Calculated properties

## hexagonal As1 Ca2 Cu2 Sb1 (P-6m2), under biaxial strain of +1.2% in the (10-10) plane
HSE06 results
volume: 22.3 Å³/atom

## orthorhombic Gd1 Ni4 Si1 (Cmmm)
r²SCAN results
shear modulus: 75.0 GPa
Young's modulus: 196 GPa
Poisson ratio: 0.30
density: 8.66 g/cm³
hydrostatic bulk modulus: 165 GPa
universal anisotropy index: 0.17

## tetragonal Br2 Cs2 K2 O1 (I4/mmm)
HSE06 results
calculated band gap: 2.51 eV

## tetragonal Ba2 Ca1 Cu2 Hg1 O6 (P4/mmm)
r2SCAN+U results
energy above hull: 2 meV/atom
density: 6.39 g/cm³
formation energy with spin-orbit coupling: -1.952 eV/atom

## NASICON-type SrZr4(PO4)6, P 2p3/2 core electrons
HSE06 results
binding energy from the valence band top: 129.90 eV

## cubic PbS(100)/cubic SrS(100), fit 2
r2SCAN+rVV10 results
work of separation: 0.443 J/m²
shortest distance across: 3.00 Å
interface dipole: 0.643 eV

## glassy 59SnO2–41ZnO (mol%)
r2SCAN+rVV10 results
remark: a learned potential made the glass
density: 6.37 g/cm³

## G-phase Zr6Co16Ge7
r2SCAN, with independent particles results
film's extinction coefficient k at 193 nm: 1.90
film's refractive index n at 193 nm: 1.75

## monoclinic Ni1 P1 S3 (C2/m)
r2SCAN+rVV10 and PBEsol+U results
strongest infrared line: 569 cm-1
strongest infrared line's intensity: 385 km/mol
total infrared intensity: 1080 km/mol
highest polar longitudinal frequency: 592 cm-1

## tetragonal Al1 K1 O4 Si1 (I-4), under biaxial strain of +1.2% in the (110) plane
r²SCAN results
lowest optical phonon at the zone centre (negative if imaginary): 71.21 cm⁻¹
mean electronic relative permittivity: 2.249
long-wavelength refractive index (mean over directions): 1.500
observed: unstrained Al1 K1 O4 Si1 (kaliophilite): refractive index 1.532 (at 589 nm)

## trigonal Ag1 Al1 Se2 (P3m1)
r²SCAN results
spontaneous polarisation: 15.1 μC/cm²
switching barrier upper bound: 62.1 meV/atom
polar well depth upper bound: 7.4 meV/atom
ideal switching field upper bound: 97.5 MV/cm
non-polar reference's energy above the crystal: 7.4 meV/atom

## Gd3Si5/c-BN(110) metal-semiconductor junction
r2SCAN with HSE06 band edges results
remark: this method failed its lab check; 4f levels left out
electron barrier: 2.65 eV
hole barrier: 3.13 eV